| Compound | Space group | Functional | Volume of the conventional unit cell (Z = 4) [Å³] |
|---|---|---|---|
| ScIrCu | Cmcm | PET-OMAD-S (machine-learned potential) | 187.7 |